band alignment in G0W0 (on r²SCAN's bands) run on In2Ba3O6 (space group I4/mmm, No. 139), (110) surface plane, against: water finished: CBM energy above the H⁺/H₂ redox level at pH 7 (G₀W₀) = -0.42 eV, OER overpotential χ(O₂) supplied by the G₀W₀ valence band edge at pH 7 = 1.68 eV, limiting overpotential available for photocatalytic splitting of neutral water from G_0W_0 band edges = -0.42 eV
r2SCAN run on TaNbW (space group C2/m) finished: width of the hyperbolic region = 0.00 eV, mean imaginary dielectric constant ε₂ due to interband transitions at wavelengths of 800 to 2500 nm = 31
PBEsol run on CaRuCuSi2 (space group I-4m2), (100) surface, 8.0 Å film finished: γ_surf = 1.6 J m-2
PET-MAD-S 1.6 (machine-learned potential) run on MoVSi3Ge (space group Cm, No. 8), (100)-plane biaxial strain: +1.5% finished: total energy per atom referenced to zero strain = 6.820 meV/atom, mean in-plane normal stress in the tension-positive convention = 5.442 GPa
HSE06 run on Ag2NaK3Sb2 (space group Pm, No. 6) finished: calculated band gap = 1.5 eV
PBEsol run on Mo2CaO4 (space group I41/amd, No. 141), +1.2% axial strain in the [100] direction (remark: without LO-TO splitting) finished: highest Γ-point phonon frequency = 584 cm-1
r2SCAN run on MgMnPd6 (space group I4mm), (101) surface, ending in Pd over Pd and Mn finished: workfunction = 4.6 eV
r2SCAN run on Rh3NiCo2 (space group Cmmm, No. 65) finished: magnetization M = 1.3 μB/atom